DFT results

Q: What does DFT-r2SCAN give for MgTi$_{2}$Si$_{2}$ (P4/mbm)?
A: The net magnetic moment is 0.00 μB/formula unit.

Q: What does OFR2 give for Cu$_{3}$BiO$_{4}$ (I-42m) (remark: another spin order may be lower)?
A: The total spin moment per formula unit is 0.55 μB.

Q: What does DFT-PBE give for TlTaCl$_{6}$ (F-43m)?
A: The magnetic moment is 0.00 μB per formula unit.

Task: estimate the DFT-r2SCAN result for Ce3Al (Pm-3m).
Answer: magnetic moment 3.8 μB per formula unit